Calculated properties

formula	space group	theory	result
Ba2AlV2F11	P32	r²SCAN+U	m_e* (∥ ab) 1.6 m_e; effective electron mass in the c direction 0.89 m_e
Cs2TiIBr5	#107	r²SCAN+rVV10	m_e* (∥ ab) 3.6 m_e; effective electron mass in the c direction 2.2 m_e
PbCo(SeO3)2	Pna21	r²SCAN+U	effective electron mass in the c direction 2.3 m_e; m_e*[010] 4.0 m_e; m_e*[100] 20 m_e
Na2BaCeCl8	#10	r²SCAN+rVV10	effective electron mass in the c direction 5.6 m_e
C24H30Cl2N2O6	#2	r²SCAN+rVV10	electron effective mass at 4° from the a axis 1.8 m_e; effective mass m_n* for electrons 5° away from [1−1−1] 10 m_e; m_e* at 25° from the (010) plane normal 28 m_e
RbLiMgO2	#12	r2SCAN meta-GGA	effective mass m_n* for electrons 10° away from [10−1] 0.41 m_e; m_e*[010] 0.43 m_e; effective mass m_n* for electrons 5° away from [101] 0.47 m_e
La3UO7	Cmcm	r²SCAN+U	effective electron mass in the c direction 1.8 m_e
NaMgGaF6	P-31c	r2SCAN meta-GGA	m_e* (∥ ab) 0.58 m_e; effective electron mass in the c direction 0.65 m_e